Calculated properties

Task: estimate the r2SCAN meta-GGA result for TaNbO2N2 [C2/m] (at 600 K).
Answer: frequency at which the normalised accumulated lattice thermal conductivity reaches 50% 65 cm⁻¹ and frequency at which the normalised accumulated lattice thermal conductivity reaches 90% 342 cm⁻¹

Q: What does r2SCAN meta-GGA give for La6O12U [R-3, rhombohedral] (calculated at 300 K)?
A: The frequency at which the normalised accumulated lattice thermal conductivity reaches 50% is 52 cm⁻¹ and the frequency at which the normalised accumulated lattice thermal conductivity reaches 90% is 114 cm⁻¹.

Q: What does r2SCAN meta-GGA give for CeHf7O16 [P1] (at 300 K)?
A: The frequency at which the normalised accumulated lattice thermal conductivity reaches 50% is 53 cm⁻¹ and the frequency at which the normalised accumulated lattice thermal conductivity reaches 90% is 158 cm⁻¹.

Task: estimate the r²SCAN+rVV10 result for Cl6CuOs [C2/m, monoclinic] (calculated at 300 K).
Answer: frequency at which the normalised accumulated lattice thermal conductivity reaches 50% 42 cm⁻¹ and frequency at which the normalised accumulated lattice thermal conductivity reaches 90% 98 cm⁻¹

Q: What does r2SCAN meta-GGA give for Be2Nd2O7Si [P-421m, tetragonal] (calculated at 600 K)?
A: The frequency at which the normalised accumulated lattice thermal conductivity reaches 50% is 65 cm⁻¹ and the frequency at which the normalised accumulated lattice thermal conductivity reaches 90% is 249 cm⁻¹.

Task: estimate the r2SCAN meta-GGA result for LaS2 [Pnma] (at 600 K).
Answer: frequency at which the normalised accumulated lattice thermal conductivity reaches 50% 53 cm⁻¹ and frequency at which the normalised accumulated lattice thermal conductivity reaches 90% 133 cm⁻¹

Task: estimate the r2SCAN meta-GGA result for Zr3Zn3N [Fd-3m] (at 600 K).
Answer: frequency at which the normalised accumulated lattice thermal conductivity reaches 50% 63 cm⁻¹ and frequency at which the normalised accumulated lattice thermal conductivity reaches 90% 137 cm⁻¹

Q: What does r²SCAN+U give for MnSeO4 [Cmcm] (at 300 K)?
A: The frequency at which the normalised accumulated lattice thermal conductivity reaches 50% is 65 cm⁻¹ and the frequency at which the normalised accumulated lattice thermal conductivity reaches 90% is 173 cm⁻¹.

Task: estimate the r²SCAN+U result for BaEr2NiO5 [Immm, orthorhombic] (calculated at 300 K).
Answer: frequency at which the normalised accumulated lattice thermal conductivity reaches 50% 66 cm⁻¹ and frequency at which the normalised accumulated lattice thermal conductivity reaches 90% 270 cm⁻¹

Task: estimate the r2SCAN meta-GGA result for BiMg2O6Sc [R3, rhombohedral] (calculated at 300 K).
Answer: frequency at which the normalised accumulated lattice thermal conductivity reaches 50% 63 cm⁻¹ and frequency at which the normalised accumulated lattice thermal conductivity reaches 90% 121 cm⁻¹

Q: What does r2SCAN meta-GGA give for C2Ca6CoN7 [P21212, orthorhombic] (calculated at 600 K)?
A: The frequency at which the normalised accumulated lattice thermal conductivity reaches 50% is 77 cm⁻¹ and the frequency at which the normalised accumulated lattice thermal conductivity reaches 90% is 212 cm⁻¹.

Task: estimate the r2SCAN meta-GGA result for B2BaGeS6 [P1, triclinic] (calculated at 600 K).
Answer: frequency at which the normalised accumulated lattice thermal conductivity reaches 50% 40 cm⁻¹ and frequency at which the normalised accumulated lattice thermal conductivity reaches 90% 170 cm⁻¹

Q: What does r2SCAN meta-GGA give for LiNbO3-type LiOsO3 [R3c] (at 600 K)?
A: The frequency at which the normalised accumulated lattice thermal conductivity reaches 50% is 76 cm⁻¹ and the frequency at which the normalised accumulated lattice thermal conductivity reaches 90% is 227 cm⁻¹.

Q: What does r2SCAN meta-GGA give for AsEuFZn [P4/nmm, tetragonal] (calculated at 300 K)?
A: The frequency at which the normalised accumulated lattice thermal conductivity reaches 50% is 47 cm⁻¹ and the frequency at which the normalised accumulated lattice thermal conductivity reaches 90% is 124 cm⁻¹.

Task: estimate the r²SCAN+rVV10 result for BaUTe4 [C2/m] (at 300 K).
Answer: frequency at which the normalised accumulated lattice thermal conductivity reaches 50% 34 cm⁻¹ and frequency at which the normalised accumulated lattice thermal conductivity reaches 90% 89 cm⁻¹

Q: What does r²SCAN+U give for Ba3CoNb2O9 [P-3m1] (at 600 K)?
A: The frequency at which the normalised accumulated lattice thermal conductivity reaches 50% is 63 cm⁻¹ and the frequency at which the normalised accumulated lattice thermal conductivity reaches 90% is 304 cm⁻¹.